Crystal; Space group; Functional; Remark; Result
monoclinic S2SeSn3; No. 15; LDA; -; volume of the conventional unit cell (Z = 4) 587.1 Å³
orthorhombic GeOSe; No. 24; r²SCAN; -; volume of the unit cell (Z = 4) 267.1 Å³
hexagonal Ge2Nb3SiV3; No. 189; LDA; doubtful; cell volume (9 atoms) 131.8 Å³
rhombohedral Ta2V3Al intermetallic; No. 166; HISS; -; unit-cell volume (hexagonal axes, 18 atoms) 267.3 Å³
orthorhombic Sc5WRu6 intermetallic; No. 65; r²SCAN; -; "conventional cell volume 383.5 Å³; number of formula units Z 2"
WSSe; Pnma; rVV10; -; "conventional cell volume 241.7 Å³; number of atoms in the cell 12; volume per atom 20.14 Å³"
orthorhombic NiGe; Pnma; OFR2; -; cell volume V (8 atoms) 105.3 Å³
orthorhombic Rh3Ni intermetallic; No. 47; r²SCAN; -; "unit cell volume 51.96 Å³; number of formula units Z 1; volume per atom 12.99 Å³"